First-principles data

[r2SCAN+D3(BJ)] Ga2SeS (Cm), sheet, 2 layers (remark: doubtful): surface electron affinity χ = 3.6 eV
[DFT-HSE06] (11-20)-oriented NaRhS2 surface (P-3m1, No. 164), thickness t = 7.2 Å: surface electron affinity χ = 3.9 eV
[DFT (LDA)] (100)-oriented In2AlN3 surface (I-4m2, No. 119), thickness t = 6.7 Å: surface electron affinity χ = 4.8 eV
[DFT-r2SCAN] Fe3Al2Si3 (P-1), (010) surface, ending in Si over Al, from the bulk band edges: surface electron affinity χ = 4.2 eV
[DFT-r2SCAN] (110)-oriented Bi2Pt2O7 pyrochlore surface, outermost layer 2 O, subsurface BiPt, from the bulk band edges: surface electron affinity χ = 4.2 eV
[DFT-HSE06] (001)-oriented BaSc4Si5O17 surface (P21/m, No. 11), outermost layer 2 O, subsurface Ba (out of BaO2), 2 O, 2 Si, Sc2O2, 2 O, 2 O (out of BaO2) and Si, from the bulk band edges: surface electron affinity χ = 1.8 eV
[rev-vdW-DF2] NbO2I (Pnma, No. 62), nanosheet, 1 layer thick: surface electron affinity χ = 5.0 eV
[DFT-r2SCAN] Hf2SnS6, neutral S vacancy in a sheet, 36-atom cell (remark: doubtful): electron affinity χ = 5.4 eV
[DFT-HSE06] (01-120)-oriented CdAl4As4Se surface (R3m, No. 160), outermost layer CdAl4As4, subsurface Se, from the bulk band edges: surface electron affinity χ = 3.4 eV
[DFT-HSE06] (010)-oriented MgGa2S4 surface (C2/c, No. 15), outermost layer MgS2, subsurface Ga2S2, from the bulk band edges: surface electron affinity χ = 3.4 eV
[DFT-HSE06] ordered InP0.75As0.25, (11-20)-oriented slab, ~10 Å slab cut parallel to the {110} planes of the cubic parent structure: electron affinity χ = 3.9 eV
[DFT-HSE06] (10-17)-oriented Ba6SnNb4O18 surface (R-3m, No. 166), outermost layer BaO, subsurface O, BaO, BaO and Ba, from the bulk band edges: surface electron affinity χ = 0.5 eV
[DFT-HSE06] (10-1)-oriented Ba3Si4P6 surface (P21/m, No. 11), outermost layer half a layer of Ba, subsurface Si, from the bulk band edges: surface electron affinity χ = 1.9 eV
[DFT-HSE06] (100)-oriented ordered ZnTe0.75Se0.25 surface (P-43m, No. 215), outermost layer half a layer of Zn, subsurface TeSe, from the bulk band edges: surface electron affinity χ = 3.4 eV
[r2SCAN+rVV10] (101)-oriented GeSb4S7 surface (P21/m, No. 11), outermost layer half a layer of S, subsurface half a layer of S and SbS, from the bulk band edges: surface electron affinity χ = 4.5 eV
[DFT-HSE06] KTi2H2F11 (P-1), (100) surface, ending in 2 F over F, from the bulk band edges: surface electron affinity χ = 4.7 eV
[MS0] Sn2PtS6, sheet: electron affinity χ = 4.6 eV
[r2SCAN+rVV10] Ba2CaIn2P4 (C2/m), (010) surface, ending in Ba2CaIn2P4 over Ba2CaIn2P4, from the bulk band edges: surface electron affinity χ = 2.9 eV
[r2SCAN+U] (010)-oriented gamma-CoV2O6 surface, outermost layer O (out of 3 O), subsurface 2 O (out of 3 O) and V, from the bulk band edges: surface electron affinity χ = 5.6 eV
[r2SCAN+rVV10] (10-10)-oriented ordered Mg0.5Zn0.5Se surface (P3m1, No. 156), outermost layer MgSe, subsurface ZnSe, from the bulk band edges: surface electron affinity χ = 3.6 eV
[DFT (LDA)] BiSbSeTe2, sheet: electron affinity χ = 4.8 eV
[DFT-r2SCAN] (111)-oriented NiGaCr4Se8 surface (F-43m, No. 216), outermost layer Ga, subsurface 4 Se, from the bulk band edges: surface electron affinity χ = 5.6 eV
[mBEEF] (100)-oriented CdZn4Se4Te surface (I-4m2, No. 119), thickness t = 8.2 Å: surface electron affinity χ = 3.9 eV
[DFT-HSE06] (11-20)-oriented ordered Ba0.5Ca0.5As surface (P-6m2, No. 187), thickness t = 14.2 Å: surface electron affinity χ = 2.7 eV